Simulation summary

## HgIF in P2₁/m
r2SCAN+rVV10 results
effective mass of holes in the b direction: 0.33 m_0
hole mass 12° off the a-axis: 1.1 m_0
mh* (12° from c*): 3.0 m_0

## Ni(ClO₃)₂ in Pa3̄
r2SCAN+U results
calculated density: 3.03 g/cm³
energy relative to the most stable decomposition products: 73 meV atom⁻¹

## intermetallic Mn₆CoRu in Cmmm
r²SCAN results
bulk modulus K: 118 GPa

## ordered Ge₀.₄₃₇₅Si₀.₅₆₂₅ in P1
r2SCAN + spin-orbit coupling results
valence-band spin-orbit splitting ΔSO: 0.16 eV
magnitude of the valence-band spin splitting: 0.00 meV
spin splitting ΔCB: 0.00 meV

## RbHSO₄ in Pc, oxygen monovacancy (V_{O}), site 2a at 0.5 0.19 0.08
r2SCAN with HSE06 band edges results
remark: further charges may be stable
E_ZPL (electron capture, initial charge +1): 5.78 eV
lattice relaxation energy for electron capture by the +1 charge state: 3.11 eV
Eem (radiative e⁻ capture, initial charge +1): 2.67 eV
PL band width W(300 K) for electron capture by the +1 state: 1.21 eV

## L12 CrPd₃
SevenNet-0 (machine-learned potential) results
remark: not the ground state
minimum optical phonon frequency ω_min at the Γ point (imaginary modes negative): 97.35 cm-1

## intermetallic Cs₂Ba(0001) surface in P6₃/mmc
r2SCAN+rVV10 results
surface energy: 0.12 J m⁻²

## intermetallic NbRhPtCu in I4̄m2
r²SCAN results
worst-axis ρ0λ: 14.2 ×10⁻¹⁶ Ω m²